crystal, symmetry, method, result
GaAlP2, "P-4m2, tetragonal", "derived from r2SCAN, and from the RPA on the lowest face (on RPBE's orbitals, with r2SCAN's relaxation)", Griffith fracture toughness KIc from the RPA surface energy 0.546 MPa √m
Rh5GaAl2, "Pbam, orthorhombic", r2SCAN, ρλ along the worst axis 26.3 ×10⁻¹⁶ Ω m²